DFT results

Q: What does r2SCAN with HSE06 band edges give for a vacancy on the Si sublattice in orthorhombic CaSiN₂ (8c site at fractional coordinates (0.18, 0.23, 0.44), growth optimized for forming this defect)?
A: The E_f(q = +4, EF = E_VBM) is 0.60 eV, the E_f(q = +3, EF = E_VBM) is 2.07 eV, the E_f(q = +1, EF = E_VBM) is 6.25 eV, the E_f(q = 0, EF = E_VBM) is 7.50 eV, the E_f(q = -1, EF = E_VBM) is 9.43 eV and the E_f(q = -2, EF = E_VBM) is 10.99 eV.

Q: What does r2SCAN give for Y6AsN2S2 (space group C2/m)?
A: The size of the N NMR quadrupolar coupling CQ is 0.294 MHz, the max. NQR freq. (N) is 0.239 MHz, the electric field gradient Vzz at S is 2.37 ×10²¹ V/m², the EFG asymmetry parameter η at the S site is 0.26, the size of the S NMR quadrupolar coupling CQ is 3.97 MHz and the max. NQR freq. (S) is 2.01 MHz.

Task: estimate the r2SCAN result for a random alloy of Mg2Ge0.743Si0.257 (space group Fm-3m).
Answer: mean atomic volume 21 Å^3/atom

Q: What does r2SCAN+rVV10 give for Tl₄Sc₃NpTe₈ (space group R3̄m, no. 166)?
A: The electric field gradient Vzz at Sc is -0.53 ×10²¹ V/m², the EFG asymmetry parameter η at the Sc site is 0.09, the size of the Sc NMR quadrupolar coupling CQ is 2.80 MHz and the max. NQR freq. (Sc) is 0.599 MHz.

Q: What does r2SCAN give for Tl2BaP4O12 (space group I-4)?
A: The bulk-to-shear modulus ratio is 2.23, the longitudinal wave speed cL is 3.02 km/s, the transverse speed of sound is 1.60 km/s, the mean sound velocity vm is 1.79 km/s, the Debye temperature θD is 209 K and the κph,min is 0.53 W/(m K).

Q: What does r2SCAN+rVV10 give for BaLaCl₄ (space group C2/c, no. 15)?
A: The imaginary dielectric function ε2 (interband only) at 0.5 eV is 1.0, the imaginary dielectric function ε2 (interband only) at 0.75 eV is 0.65, the imaginary dielectric function ε2 (interband only) at 1 eV is 0.47, the imaginary dielectric function ε2 (interband only) at 1.25 eV is 0.46, the imaginary dielectric function ε2 (interband only) at 1.5 eV is 0.59 and the imaginary dielectric function ε2 (interband only) at 2 eV is 2.7.

Task: estimate the r2SCAN result for the (112̄0) facet of Ba₇Al(BO₃)₆ (space group R3̄, no. 148) (terminated by half a layer of O over Ba).
Answer: mean in-plane tensile surface stress 0.0 N/m

Q: What does r2SCAN with HSE06 band edges give for the H interstitial in CuNbS₃ (space group Pnma, no. 62)?
A: The trap level Et − Ev (0/+1) is 0.91 eV and the trap depth Ec − Et (0/+1) is 0.10 eV.

Q: What does MACE-MPA-0 (machine-learned potential) give for PdAu₂Zn₂ (space group R3̄m, no. 166) (-0.5% (0001) biaxial strain)?
A: The strain energy is 0.487 meV per atom and the mean in-plane stress (negative in compression) is -0.964 GPa.

Task: estimate the r2SCAN result for the (210) facet of ordered Hf₀.₂₅Ti₀.₇₅C (space group Pm3̄m, no. 221) (terminated by HfTiC₂ over Ti₂C₂).
Answer: work function Φ 3.9 eV

Task: estimate the PBEsol result for Ta2Zr2In2AlGa (space group P4mm) (1 + 1 superlattice).
Answer: C33 200.8 GPa, C44 90.07 GPa, νH 0.303, longitudinal wave speed cL in a polycrystal 4.632 km/s, polycrystalline shear wave velocity 2.461 km/s and elastic-constant Debye temperature TD 309.0 K

Q: What does r2SCAN, with a whole hole give for YCu₆O₈I (space group Fm3̄m, no. 225) (element: O, hole: whole)?
A: The σ_abs at the first O K-edge XAS peak (FCH) is 0.532 Mb.

Task: estimate the r2SCAN result for AgGaGe₂O₆ (space group C2/c, no. 15).
Answer: hole mass along an axis tilted 12° from [101] 5.0 m0, hole mass along an axis tilted 23° from [101̄] 8.1 m0 and b-axis hole effective mass 10 m0

Q: What does G0W0 with spin-orbit coupling give for Lu₂Sn₂O₇ (space group P4₁2₁2, no. 92)?
A: The calculated energy gap is 4.7 eV.

Task: estimate the PET-MAD-S 1.6 (machine-learned potential) result for ordered Ge₀.₂Si₀.₈C (space group P3m1, no. 156) (constrained to the SnSi₄C₅ lattice).
Answer: GH 159.1 GPa, Hill Young's modulus EH 357.6 GPa, C11 395.1 GPa, C12 63.78 GPa, C13 23.12 GPa and C33 417.8 GPa

Q: What does r2SCAN+rVV10 with HSE06 band edges give for a Mg-on-Si antisite in Ag₂MgSiTe₄ (space group I4̄2m, no. 121) (growth conditions most conducive to defect formation)?
A: The formation energy ΔEf with the Fermi level at the center of the bandgap is 0.93 eV.